DFT results

## Zn₁₆Se₁₅Br [Cm]
r2SCANh results
unit cell volume (64 atoms): 1494 Å³
volume per atom: 23.34 Å³

## LiBiO3 [R-3]
DFT-r2SCAN results
unit cell volume (hexagonal axes): 372.9 Å³
number of formula units Z: 6

## In₂GaAlAs₄ [P4̄2m]
DFT-PBEsol results
unit cell volume: 202.9 Å³
number of atoms in the cell: 8

## GaAl₄P₃As₂ [Imm2]
PET-OMAD-S (machine-learned potential) results
cell volume V: 426.7 Å³
number of formula units Z: 2

## SrCaSe4 [P2/c]
DFT (LDA) results
remark: doubtful: this method may have relaxed the cell to another structure than the given one
volume of the unit cell (12 atoms): 317.5 Å³

## RbH₂PO₂ [Pnma]
DFT-r2SCAN results
conventional cell volume (24 atoms): 382.6 Å³

## Na₂CrSiO₄(CO₃) [P2₁/m]
r2SCAN+U results
unit cell volume (24 atoms): 291.6 Å³

## monoclinic Ba₂BiSbO₆
DFT-r2SCAN results
unit cell volume (20 atoms): 314.4 Å³

## WBi [P3m1]
r2SCAN+rVV10 results
unit cell volume: 2054 Å³
number of atoms in the cell: 80
volume per atom: 25.67 Å³

## stannite Cu2CdSiTe4 [I-42m]
PET-OMAD-S (machine-learned potential) results
volume of the conventional unit cell: 439.3 Å³
number of formula units Z: 2

## HgZnCd2Te4 [Pmm2]
Stillinger-Weber (force field) results
unit-cell volume: 259.3 Å³
number of atoms in the cell: 8

## Mn₄Co₃Ni [P4/mmm]
DFT (LDA) results
volume of the conventional unit cell (Z = 1): 86.77 Å³
volume per atom: 10.85 Å³

## YIrSi₃ [I4mm]
DFT-r2SCAN results
cell volume V: 170.7 Å³
number of formula units Z: 2
volume per atom: 17.07 Å³

## MgReH₉ [R3]
DFT-r2SCAN results
volume of the conventional unit cell (hexagonal axes, 33 atoms): 310.9 Å³

## MgZnO₂ [R3m]
MACE-MPA-0 (machine-learned potential) results
cell volume V (hexagonal axes): 147.6 Å³
number of formula units Z: 3
volume per atom: 12.30 Å³

## La₂CuRuO₆ [P2₁/m]
DFT-r2SCAN results
volume of the unit cell: 498.8 Å³
number of atoms in the cell: 40

## alpha-ThC₂
DFT-r2SCAN results
unit cell volume: 188.0 Å³
number of atoms in the cell: 12

## CrB-type YGe
MACE-MPA-0 (machine-learned potential) results
unit cell volume: 184.2 Å³
number of formula units Z: 4
volume per atom: 23.03 Å³

## WRu₂Zn [Fm3̄m]
DFT-r2SCAN results
volume of the conventional unit cell: 224.5 Å³
number of formula units Z: 4

## In3P2As [P-4m2]
GFN1-xTB (tight binding) results
unit cell volume (Z = 2): 324.4 Å³
volume per atom: 27.04 Å³

## Ba16Al31AsO64 [P1]
DFT-r2SCAN results
cell volume V: 1664 Å³
number of atoms in the cell: 112
volume per atom: 14.86 Å³

## SiGe [I2₁2₁2₁]
DFT-r2SCAN results
unit cell volume: 341.5 Å³
number of formula units Z: 8
volume per atom: 21.35 Å³

## NaMoCl₆ [R3̄]
DFT-PBEsol results
volume of the conventional unit cell (hexagonal axes, 24 atoms): 595.5 Å³

## CsZn₂In₂F₇ [R32]
DFT-r2SCAN results
volume of the unit cell (hexagonal axes): 733.7 Å³
number of atoms in the cell: 36

## BaPtO₃ [C2/m]
r2SCAN-L results
cell volume V: 309.7 Å³
number of atoms in the cell: 20

## Cs2YInH6 [Fm-3m]
DFT-HSE06 results
unit cell volume: 874.0 Å³
number of atoms in the cell: 40

## La₅Ni₅Cu₂ [C2/m]
DFT-r2SCAN results
unit cell volume (Z = 2): 505.9 Å³

## Sr₂TlInBr₂Cl₄ [P1]
DFT-r2SCAN results
unit cell volume: 354.1 Å³
number of atoms in the cell: 10
volume per atom: 35.41 Å³

## TaMoGa [I4mm]
DFT-r2SCAN results
volume of the unit cell: 96.96 Å³
number of formula units Z: 2

## LaLuSbBi [Cm]
DFT-PBEsol results
conventional cell volume: 248.2 Å³
number of formula units Z: 2

## AlB3N4 [P-4m2]
GFN1-xTB (tight binding) results
unit-cell volume (Z = 1): 57.43 Å³
volume per atom: 7.179 Å³

## Sc2RuP [Amm2]
DFT-r2SCAN results
volume of the conventional unit cell (Z = 2): 140.2 Å³